Simulation summary

formula; space group; method; result
AuSe4S2Cl2; P-1; r2SCAN+rVV10; "abs(C_Q) for Cl 35.7 MHz; highest-frequency Cl NQR line 17.9 MHz"
Sr2Mn2SnO8; C2/m; r2SCAN+U; "abs(C_Q) for Mn 32.2 MHz; highest-frequency Mn NQR line 8.77 MHz; electric field gradient V_zz at Sn 11.8 ×10²¹ V/m²; tin electric field gradient (EFG) asymmetry parameter 0.86"
Cu4Zn; I4/m; r²SCAN; "abs(C_Q) for Zn 0.286 MHz; highest-frequency Zn NQR line 0.086 MHz"
UIBrF; R3m; r2SCAN+rVV10; "abs(C_Q) for Br 16.9 MHz; highest-frequency Br NQR line 8.51 MHz; electric field gradient V_zz at F -5.23 ×10²¹ V/m²; fluorine electric field gradient (EFG) asymmetry parameter 0.02"